DFT results

With MACE-MPA-0 (machine-learned potential), we obtain for trigonal Zn2AgAu2Ca [P-3m1, No. 164] a formation energy of -0.42 eV/atom.

Calculations on Co3Pt [I4/mmm] with r2SCAN yield a density of states within about 0.2 eV of the Fermi level of 0.887 states/eV per atom, a spin polarisation near the Fermi level of -69.68 % and a largest spin moment on one atom of 2.008 μB.

With r2SCAN, we obtain for cubic Ti3Sb [Pm-3m, No. 221] a nearest neighbours (Ti–Sb) of 2.94 Å and a nearest neighbours (Ti–Ti) of 2.94 Å.

Calculations on tetragonal Al4Fe3Mn2 [I4/mmm, No. 139] with r2SCAN yield a bulk modulus of 99 GPa.

Calculations on tetragonal Sn4AuRh3Ba2 [P-4m2, No. 115] with r2SCAN yield a mean Bader charge (Ba) of 1.28 e, a mean Bader charge (Rh) of -0.91 e, a mean Bader charge (Au) of -0.88 e and a mean Bader charge (Sn) of 0.26 e.

Calculations on a substitutional Cl impurity at the O site in rhombohedral Ta4Ag2O11 [R-3c, No. 167] (36f (0.03, 0.28, 0.53), at equilibrium with the competing phases the host would decompose into) with r2SCAN with HSE06 band edges (remark: further charges may be stable) yield a formation energy with Fermi level in mid gap of 1.81 eV.

With r2SCAN, we obtain for TiRuAl2 [F-43m] a shear modulus of 62.8 GPa, a Young's modulus of 168 GPa, a Poisson ratio of 0.34, a density of 5.89 g/cm³, a hydrostatic bulk modulus of 174 GPa and a universal anisotropy index of 4.9.

Calculations on a (100)-oriented tetragonal BeCN2 surface [I-4m2, No. 119] (11.8 Å thin film) with HISS yield a calculated smallest direct gap of 6.076 eV.